First-principles data

r2SCAN+rVV10 run on tetragonal GaNaBr2 (P4/mmm, #123) finished: volume of the unit cell (Z = 1) = 112.0 Å³